Calculated properties

| formula | theory | signed inversion gap at the HSE06 level (positive if normal, negative if inverted) [eV] | HSE06+SOC band gap [eV] | HSE06 topological band gap [eV] |
|---|---|---|---|---|
| coloradoite (HgTe) | HSE06 with spin-orbit coupling | -0.40 | 0.00 | 0.00 |